Calculated properties

Calculations on AcMnRbSe₃ (P2₁/m, #11) with r2SCAN+rVV10 yield a magnetic moment of 0.00 μB/formula unit.